DFT results

Crystal, Space group, Method, Result
Zn2Au10Ca, #69, r²SCAN, interband ε2 (0.5 eV) 126; interband ε2 (0.75 eV) 66; interband ε2 (1 eV) 43; interband ε2 (1.25 eV) 34; interband ε2 (1.5 eV) 21; interband ε2 (2 eV) 10
Zn2OSe, #122, HSE, calculated band gap 1.83 eV